Calculations on BaGe3Ru (I4mm, #107) with r2SCAN yield a V_zz(Ba) of 2.54 ×10²¹ V/m², an electric field gradient asymmetry η at the barium nucleus of 0.00, an abs(C_Q) for Ba of 14.5 MHz, a position of the highest-frequency peak in the barium NQR spectrum of 7.25 MHz, a V_zz(Ru) of 3.83 ×10²¹ V/m² and an electric field gradient asymmetry η at the ruthenium nucleus of 0.00.
Calculations on AlS3Y (R-3, #148) with r2SCAN yield a V_zz(Y) of 0.67 ×10²¹ V/m², an electric field gradient asymmetry η at the yttrium nucleus of 0.00, a V_zz(Al) of 0.175 ×10²¹ V/m², an electric field gradient asymmetry η at the aluminum nucleus of 0.00, an abs(C_Q) for Al of 0.621 MHz and a position of the highest-frequency peak in the aluminum NQR spectrum of 0.186 MHz.
Calculations on F6HgRbRh (P312, #149) with r2SCAN yield a V_zz(Rb) of -2.99 ×10²¹ V/m², an electric field gradient asymmetry η at the rubidium nucleus of 0.00, an abs(C_Q) for Rb of 9.65 MHz, a position of the highest-frequency peak in the rubidium NQR spectrum of 4.82 MHz, a V_zz(Rh) of -1.99 ×10²¹ V/m² and an electric field gradient asymmetry η at the rhodium nucleus of 0.00.
Calculations on CoFeHf4 (I422, #97) with r2SCAN yield a V_zz(Hf) of 21.6 ×10²¹ V/m², an electric field gradient asymmetry η at the hafnium nucleus of 0.76, an abs(C_Q) for Hf of 1757 MHz, a position of the highest-frequency peak in the hafnium NQR spectrum of 353 MHz, a V_zz(Fe) of -4.21 ×10²¹ V/m² and an electric field gradient asymmetry η at the iron nucleus of 0.09.
With r2SCAN+U, we obtain for CuNaO4P (P2_1/c, #14) a V_zz(Na) of 0.96 ×10²¹ V/m², an electric field gradient asymmetry η at the sodium nucleus of 0.22, an abs(C_Q) for Na of 2.42 MHz, a position of the highest-frequency peak in the sodium NQR spectrum of 1.22 MHz, a V_zz(P) of -1.19 ×10²¹ V/m² and an electric field gradient asymmetry η at the phosphorus nucleus of 0.47.
Calculations on Fe2Ir5Ru2 (C2/m, #12) with r2SCAN yield a V_zz(Fe) of -0.90 ×10²¹ V/m², an electric field gradient asymmetry η at the iron nucleus of 0.19, a V_zz(Ru) of 0.65 ×10²¹ V/m², an electric field gradient asymmetry η at the ruthenium nucleus of 0.51, an abs(C_Q) for Ru of 7.20 MHz and a position of the highest-frequency peak in the ruthenium NQR spectrum of 2.06 MHz.
Calculations on Ag2Cl8SnTl (P-1, #2) with r2SCAN+rVV10 yield a V_zz(Tl) of -22.3 ×10²¹ V/m², an electric field gradient asymmetry η at the thallium nucleus of 0.70, a V_zz(Ag) of -5.19 ×10²¹ V/m², an electric field gradient asymmetry η at the silver nucleus of 0.23, a V_zz(Sn) of 1.03 ×10²¹ V/m² and an electric field gradient asymmetry η at the tin nucleus of 0.95.
Calculations on F6SiV (R-3, #148) with r2SCAN+U yield a V_zz(F) of 14.0 ×10²¹ V/m² and an electric field gradient asymmetry η at the fluorine nucleus of 0.17.
Calculations on Au4Mn (I4/m, #87) with r2SCAN yield a V_zz(Mn) of -0.61 ×10²¹ V/m², an electric field gradient asymmetry η at the manganese nucleus of 0.00, an abs(C_Q) for Mn of 4.89 MHz and a position of the highest-frequency peak in the manganese NQR spectrum of 1.47 MHz.
With r2SCAN, we obtain for LaCu2SbAs (P4/nmm) a V_zz(La) of -0.38 ×10²¹ V/m², an electric field gradient asymmetry η at the lanthanum nucleus of 0.00, an abs(C_Q) for La of 1.88 MHz, a position of the highest-frequency peak in the lanthanum NQR spectrum of 0.403 MHz, a V_zz(Sb) of 1.87 ×10²¹ V/m² and an electric field gradient asymmetry η at the antimony nucleus of 0.00.
Calculations on B14BeLi (Imma, #74) with r2SCAN yield a V_zz(Li) of 0.08 ×10²¹ V/m², an electric field gradient asymmetry η at the lithium nucleus of 0.32, an abs(C_Q) for Li of 0.079 MHz, a position of the highest-frequency peak in the lithium NQR spectrum of 0.040 MHz, a V_zz(Be) of -0.64 ×10²¹ V/m² and an electric field gradient asymmetry η at the beryllium nucleus of 0.93.
Calculations on AgTeSeCl (P21/c) with r2SCAN+rVV10 yield a V_zz(Cl) of -7.68 ×10²¹ V/m², an electric field gradient asymmetry η at the chlorine nucleus of 0.55, an abs(C_Q) for Cl of 15.2 MHz and a position of the highest-frequency peak in the chlorine NQR spectrum of 7.96 MHz.